Simulation summary

| formula | space group | method | result |
|---|---|---|---|
| cubic double perovskite Sr2YIrO6 | - | r²SCAN | mean spins with what they induce (Ir) 1.98 μB |
| Ni1 O6 Rh1 Sr2 | P2_1/c | r2SCAN+U | mean spins with what they induce (Ni) 2 μB; mean spins with what they induce (Rh) 3 μB |